Calculated properties

Mo3TaS5Te3 in Pm, No. 6 by r2SCAN+D3(BJ) -> density ρ 6.681 g/cm3, mean nearest-neighbor separation 2.490 angstrom, lattice parameter a 5.758 angstrom, cell parameter along the b axis 3.295 angstrom, c-axis lattice parameter 13.27 angstrom, interaxial angle β in the conventional cell 92.79 degrees
In2AlP3 in I-4m2, at 600 K by r2SCAN meta-GGA -> κ_ph ∥ a 16 W/m-K, lattice thermal conductivity along the b axis 16 W/m-K, κ_lat (c axis) 11 W/m-K
Ir2NiMgB in P4/mmm, No. 123 by r2SCAN meta-GGA -> plasma frequency 3.37 eV, RMS Fermi velocity 4.38 ×10⁵ m/s, resistivity–mean free path product (ρλ) 20.2 ×10⁻¹⁶ Ω m², minimum plasma energy ħω_p 3.20 eV, maximum plasma frequency 3.45 eV, resistivity scaling figure of merit ρλ for the best axis 20.0 ×10⁻¹⁶ Ω m²
Pd3Rb2Se4 in Fddd, No. 70, H in an interstitial position (H_i) by r2SCAN+rVV10 with HSE06 band edges -> zero-phonon line energy E_ZPL for capture of a hole by the defect with charge 0 0.90 eV, Franck-Condon shift d_FC for capture of a hole by a center of charge 0 0.06 eV, peak emission energy E_em for hole capture at charge 0 (if radiative) 0.84 eV, 300 K emission peak width (FWHM) for capture of a VBM hole by the 0 charge state 0.13 eV
TiTl2Sb2Se6 in C2/m, No. 12, 121Sb nuclear gamma resonance (NGR) spectrum by r2SCAN+rVV10 -> isomeric shift of Sb referred to InSb -7.06 mm/s, Sb Mössbauer quadrupole coupling constant e²qQ 0.41 mm/s, electric field gradient V_zz at Sb -0.94 ×10²¹ V/m², quadrupole asymmetry parameter for antimony 0.67
FeSbTe in P21/c, (100) surface by r2SCAN meta-GGA -> E_vac − E_F 4.68 eV
Pd2KO3 in R-3m, No. 166 by r2SCAN meta-GGA -> net spin moment 0.00 μB per atom
Bi2NdO4Br in P4/mmm, No. 123, O vacancy (VO), growth conditions giving the lowest defect formation energy by r2SCAN with HSE06 band edges (remark: further charges may be stable) -> formation energy (E_F = E_g/2) -0.81 eV
La2Pd4InGa3 in P-4m2 by r2SCAN meta-GGA -> perceptual lightness L* 82, a* -2, colour coordinate b* 19, CIE 1976 a,b chroma 19
Ti2LuYO6 in P-3m1, No. 164 by MACE-MPA-0 (machine-learned potential) -> formation energy -3.37 eV/atom
VNi3S4 in P-43m, No. 215 by r2SCAN meta-GGA -> plasma frequency 1.29 eV, RMS Fermi velocity 2.06 ×10⁵ m/s, resistivity–mean free path product (ρλ) 66.9 ×10⁻¹⁶ Ω m², transport spin polarization P_t -77 %
La5AsS4 in I4/mmm by r2SCAN with the coupling to phonons -> Sommerfeld coefficient γ (r2SCAN, SOC-corrected where applicable) 14.80 mJ/(mol K²)
La3Cu9In2 in Immm by r2SCAN meta-GGA -> spectral reflectance R(λ) at 450 nm 52 %, spectral reflectance R(λ) at 550 nm 60 %, spectral reflectance R(λ) at 633 nm 63 %, spectral reflectance R(λ) at 650 nm 63 %
AuPb2 contact to diamond (110) by r2SCAN meta-GGA -> interfacial energy σ 4.37 J m⁻²
ScMgYS4 in Imma, No. 74 by r2SCAN meta-GGA -> r.m.s. amplitude of vibration of yttrium parallel to the a axis at 298 K 0.101 angstrom, u_rms(Y) along b at 298 K 0.088 angstrom, rms vibrational amplitude of yttrium in the c direction at 298 K 0.097 angstrom, r.m.s. amplitude of vibration of magnesium parallel to the a axis at 298 K 0.099 angstrom, u_rms(Mg) along b at 298 K 0.104 angstrom, rms vibrational amplitude of magnesium in the c direction at 298 K 0.101 angstrom
Sn3PdSr3Ge2 in P-62m, No. 189 by r2SCAN meta-GGA -> perceptual lightness L* 77, a* 2, colour coordinate b* 0.00, CIE 1976 a,b chroma 2
Cu2Mg2Ca3Sb4 in P-3m1, No. 164, T = 600 K by r2SCAN+rVV10 -> median heat-carrier MFP 11 nm, median heat-carrier speed 2.3 km s⁻¹, median lifetime of heat-carrying phonons 4.8 ps
InSr2Ge2 in P4/mbm, No. 127 by r2SCAN meta-GGA -> bare intraband plasma frequency ħω_p 3.28 eV, smallest eigenvalue of the unscreened plasma frequency tensor 2.66 eV, lowest bulk plasmon energy 11.86 eV, plasmonic figure of merit −ε′/ε″ at 633 nm 0.05, solar absorptivity of the opaque material 48 %, visible transmittance T_vis at a film thickness of 10 nm 26 %
TlNCl in Immm by r2SCAN+rVV10 shifted to the HSE06 gap -> long-wavelength limit of the optical refractive index n_∞ 1.90, high-frequency relative permittivity 3.59, optical constant n at 589 nm 1.95, long-wavelength birefringence 0.111, Δn at 589 nm 0.124, Abbe number (ν_d) 21
Al2Ca4Si2O11 in C2, No. 5, hole carriers by HSE06 + SOC -> thermoelectric power at 300 K and a carrier density of 1e+18 cm⁻³ 792 μV/K, thermoelectric power at 300 K and a carrier density of 1e+19 cm⁻³ 594 μV/K, thermoelectric power at 300 K and a carrier density of 1e+20 cm⁻³ 396 μV/K, thermoelectric power at 300 K and a carrier density of 1e+21 cm⁻³ 196 μV/K
CsAg2TaTe4 in Ama2 by r2SCAN+rVV10 -> average QTAIM charge of Cs 0.81 e, average QTAIM charge of Ag 0.04 e, average QTAIM charge of Ta 1.41 e, average QTAIM charge of Te -0.58 e
RuHfSr2O6 in Fm-3m, No. 225 by r2SCAN meta-GGA -> calculated E_gap 0.00 eV
InAlP2S8 in P222 by r2SCAN+rVV10 shifted to the HSE06 gap -> a-axis refractive index at 589 nm 2.15, RI at 589 nm (along b) 2.21, refractive index n in the crystallographic c direction at λ = 589 nm 2.07
NaBC6H3F5 in P21, No. 4 by r2SCAN+rVV10 -> electric field gradient V_zz at Na 0.87 ×10²¹ V/m², quadrupole asymmetry parameter for sodium 0.51, Na quadrupolar coupling constant C_Q (absolute value) 2.20 MHz, highest nuclear quadrupole resonance frequency of sodium 1.15 MHz, electric field gradient V_zz at B 0.22 ×10²¹ V/m², quadrupole asymmetry parameter for boron 0.65